Formula & Symmetry & Case & Theory & Minimum direct G0W0 band gap (HSE06 starting point) [eV] & Smallest vertical gap relative to the band gap E$_g$, both from HSE06-based G₀W₀ [eV] \\
\hline
K1 Li1 Te2 Zn1 & No. 119 & start: HSE06 & G₀W₀@HSE06 & 3.16 & 0.10 \\